At the r2SCAN level, SiTa5 in Cmmm, no. 65 shows an electronic density of states N(EF) with SO coupling of 0.56 per eV per atom and a cohesive energy with SOC of 7.20 eV per atom.
At the r2SCAN level, EuBiO2F in P21/m shows an electronic density of states N(EF) with SO coupling of 0.91 per eV per atom.
According to r2SCAN, Hf6ZrAl in Amm2 has an electronic density of states N(EF) with SO coupling of 0.90 per eV per atom and a cohesive energy with SOC of 5.74 eV per atom.
According to r2SCAN, Hf4ZnGaN2 in P-6m2 has an electronic density of states N(EF) with SO coupling of 0.29 per eV per atom.
At the r2SCAN+rVV10 level, Br3C2Ce2I2Sm2 in C2/m, no. 12 (remark: 4f levels left out) shows an electronic density of states N(EF) with SO coupling of 0.15 per eV per atom.
According to r2SCAN, C2Hf4SeTe in P-6m2, no. 187 has an electronic density of states N(EF) with SO coupling of 0.17 per eV per atom.
According to r2SCAN, AlCa2Pt3 in R-3m, no. 166 has an electronic density of states N(EF) with SO coupling of 0.43 per eV per atom and a cohesive energy with SOC of 4.95 eV per atom.
At the r2SCAN level, Au2Ca2PSb in P3m1, no. 156 shows an electronic density of states N(EF) with SO coupling of 0.07 per eV per atom.